Calculated properties

Electron carriers in SrAuScTe₃ [#11] was studied in r²SCAN + spin-orbit coupling (remark: The undoped crystal's own electrons and holes change the coefficient by 10 μV/K or more up to 10¹⁸ per cm³ at 300 K, up to 10¹⁹ at 600 K and up to 10¹⁹ at 900 K, and the second set's often at heavier doping and lower temperature too. Those values, of which some even have their sign reversed, hang on the gap, and on giving electrons and holes the same relaxation time. r2SCAN usually makes a gap too narrow. HSE06 gives these bands a gap of 0.57 eV), where its Seebeck coefficient at 600 K (doping 1e+18 per cm³) equals -15 μV/K, its Seebeck coefficient at 600 K (doping 1e+19 per cm³) equals -247 μV/K, its Seebeck coefficient at 600 K (doping 1e+20 per cm³) equals -140 μV/K and its Seebeck coefficient at 600 K (doping 1e+21 per cm³) equals -37 μV/K. Holes in YCuMgTe3 [P21/m] was studied in r²SCAN + spin-orbit coupling (remark: The undoped crystal's own electrons and holes change the coefficient by 10 μV/K or more up to 10¹⁸ per cm³ at 600 K and up to 10¹⁹ at 900 K, and the second set's often at heavier doping and lower temperature too. Those values hang on the gap, and on giving electrons and holes the same relaxation time. r2SCAN usually makes a gap too narrow. HSE06 gives these bands a gap of 0.88 eV), where its Seebeck coefficient at 600 K (doping 1e+18 per cm³) equals 472 μV/K, its Seebeck coefficient at 600 K (doping 1e+19 per cm³) equals 338 μV/K and its Seebeck coefficient at 600 K (doping 1e+20 per cm³) equals 160 μV/K. Within r²SCAN + spin-orbit coupling, electron carriers in hexagonal YGaO₃ [#185] is found to have a Seebeck coefficient at 600 K (doping 1e+18 per cm³) of -466 μV/K, a Seebeck coefficient at 600 K (doping 1e+19 per cm³) of -272 μV/K and a Seebeck coefficient at 600 K (doping 1e+20 per cm³) of -110 μV/K. Electrons in AgCu2AsS4 [I-42m] was studied in HSE06 + spin-orbit coupling, where its Seebeck coefficient at 600 K (doping 1e+18 per cm³) equals -533 μV/K, its Seebeck coefficient at 600 K (doping 1e+19 per cm³) equals -344 μV/K, its Seebeck coefficient at 600 K (doping 1e+20 per cm³) equals -191 μV/K and its Seebeck coefficient at 600 K (doping 1e+21 per cm³) equals -80 μV/K. Holes in CdIn2SnAs4 [I-42m] was studied in HSE06 + spin-orbit coupling, where its Seebeck coefficient at 600 K (doping 1e+18 per cm³) equals 274 μV/K, its Seebeck coefficient at 600 K (doping 1e+19 per cm³) equals 342 μV/K, its Seebeck coefficient at 600 K (doping 1e+20 per cm³) equals 175 μV/K and its Seebeck coefficient at 600 K (doping 1e+21 per cm³) equals 74 μV/K. Electrons in SrBiO2I [Cmcm] was studied in r²SCAN + spin-orbit coupling, where its Seebeck coefficient at 600 K (doping 1e+18 per cm³) equals -650 μV/K, its Seebeck coefficient at 600 K (doping 1e+19 per cm³) equals -451 μV/K, its Seebeck coefficient at 600 K (doping 1e+20 per cm³) equals -254 μV/K and its Seebeck coefficient at 600 K (doping 1e+21 per cm³) equals -75 μV/K. Holes in Ba4O3 [P-43m] was studied in HSE06 + spin-orbit coupling, where its Seebeck coefficient at 600 K (doping 1e+18 per cm³) equals 8 μV/K, its Seebeck coefficient at 600 K (doping 1e+19 per cm³) equals 383 μV/K, its Seebeck coefficient at 600 K (doping 1e+20 per cm³) equals 252 μV/K and its Seebeck coefficient at 600 K (doping 1e+21 per cm³) equals 103 μV/K. Free holes in ScInS₃ [#36] was studied in r²SCAN + spin-orbit coupling, where its Seebeck coefficient at 600 K (doping 1e+18 per cm³) equals 568 μV/K, its Seebeck coefficient at 600 K (doping 1e+19 per cm³) equals 371 μV/K, its Seebeck coefficient at 600 K (doping 1e+20 per cm³) equals 184 μV/K and its Seebeck coefficient at 600 K (doping 1e+21 per cm³) equals 66 μV/K.